Calculated properties

According to r²SCAN, PuRuB2 (Pnma, No. 62) has a volume of the conventional unit cell (16 atoms) of 199.8 Å³.

At the PBEsol level, Sc3Ni6Zn2In (Immm, No. 71) shows a cell volume V of 329.2 Å³ and a number of formula units Z of 2.